First-principles data

formula  symmetry  case  theory  result
melilite-type Eu$_2$P$_3$N$_7$  -  -  r²SCAN  saturation magnetisation μ_0M_s 0.99 T; spin polarization at E$_F$ 100 %
UCdO4  R-3m  +4.5% biaxial strain in the (0001) plane  r²SCAN  CBM effective mass 3.79 m_0
CaLaAlO4  I4mm  -  r²SCAN  vib. free energy (50 K) 64 meV/atom; vib. free energy (100 K) 63 meV/atom; vib. free energy (200 K) 54 meV/atom; vib. free energy (298 K) 37 meV/atom; vib. free energy (600 K) -50 meV/atom; vib. free energy (1000 K) -222 meV/atom
SrAu$_2$SnS$_4$  I222, orthorhombic  -  HSE06 + SOC  intrinsic carrier conc. (T = 900 K) 3.5e+15 per cm³
NbMo2AlC2  P63/mmc  -  SevenNet-0 (machine-learned potential)  lowest Γ-point phonon frequency excluding acoustic modes (imaginary reported as negative) 37.13 1/cm
VTcAl  P$\bar{3}$m1, trigonal  -  r²SCAN  ρ 6.98 g/cm3; energy above the lowest-energy combination of other phases 153 meV/atom; E$_{coh}$ per atom 5.17 eV atom⁻¹; Fermi-level density of states 0.96 per eV per atom
CrGeV$_2$O$_6$  R3, rhombohedral  -  HSE  calculated lowest direct bandgap 1.61 eV
Sr$_3$Ge$_2$Si$_2$  Immm, orthorhombic  -  r²SCAN  bulk modulus B 47 GPa
KMgAuTe$_2$  Cmme, orthorhombic  -  r2SCAN+rVV10  Mg quadrupolar coupling constant C$_Q$ (absolute value) 5.36 MHz; frequency of the uppermost Mg NQR line 1.56 MHz; principal component of the electric field gradient at the tellurium site 21.8 ×10²¹ V/m²; asymmetry parameter of the electric field gradient at Te 0.68
Sn$_2$Te$_5$  C2/m, monoclinic  -  HSE06 + SOC  intrinsic thermopower along the most conductive direction at 300 K 257 μV/K; intrinsic thermopower along the most conductive direction at 600 K 176 μV/K; intrinsic thermopower along the most conductive direction at 900 K 141 μV/K; intrinsic Seebeck coefficient along the second most conductive axis at 300 K -288 μV/K; intrinsic Seebeck coefficient along the second most conductive axis at 600 K -176 μV/K; intrinsic Seebeck coefficient along the second most conductive axis at 900 K -91 μV/K
SrMoFeP$_2$  I$\bar{4}$m2, tetragonal  up-up-down spin configuration  LDA  D(E) averaged from about 0.4 eV below to about 0.4 eV above E$_F$ 0.800 states/eV per atom; spin polarization near the Fermi level -7.40 %; largest single-site spin moment (m$_{max}$) 1.325 μB
Ba3LaO4  C2/m  -  r²SCAN  5p-projected electron count per Ba site in the occupied bands 5.8; DOS-weighted average of E − E$_F$ over occupied Ba 5p states -14.10 eV; 5d-projected electron count per La site in the occupied bands 1.4; DOS-weighted average of E − E$_F$ over occupied La 5d states -4.18 eV; 4f-projected electron count per La site in the occupied bands 0.2; DOS-weighted average of E − E$_F$ over occupied La 4f states -4.08 eV
Au  -  -  PBEsol + SOC  temperature coefficient of resistivity at 300 K 0.34 % per K; volume resistivity at 77 K 0.62 μΩ-cm; 300 K resistivity of a 8 nm line along the most conductive of the three axes 15 μΩ-cm; electronic mean free path λ at T = 300 K weighted by contribution to the current 30 nm; τ$_{Drude}$ (300 K) 23 fs; electronic heat conductivity λ$_e$ at 300 K by the Wiedemann–Franz–Lorenz law 260 W/(m·K)
film of MoTe$_2$ (0001) [P6$_3$/mmc] on InGaSb$_2$ (112) [P$\bar{4}$m2] [zincblende (110)]  -  -  r2SCAN+rVV10 with HSE06 band edges  valence band offset (film relative to the substrate) -0.68 eV; conduction band offset (film relative to the substrate) 0.41 eV
InP  -  Ga$_{P}$  HSE  metastable ε(3+/4+) − E$_v$ 0.31 eV; metastable E$_c$ − ε(3+/4+) 1.04 eV
Zr$_3$NiGe$_2$  Pnma, orthorhombic  -  r²SCAN  4d-projected electron count per Zr site in the occupied bands 3.1; DOS-weighted average of E − E$_F$ over occupied Zr 4d states -2.01 eV; 3d-projected electron count per Ni site in the occupied bands 8.8; DOS-weighted average of E − E$_F$ over occupied Ni 3d states -2.36 eV; 4s-projected electron count per Ge site in the occupied bands 1.3; DOS-weighted average of E − E$_F$ over occupied Ge 4s states -9.15 eV